First-principles data

Within r2SCAN+rVV10, Sn2SiS4 in Cm, No. 8 is found to have an atomic volume of 24 Å³/atom. Within OFR2, Ti2RhPtAl2 in P-6m2 is found to have an atomic volume of 15 Å³/atom.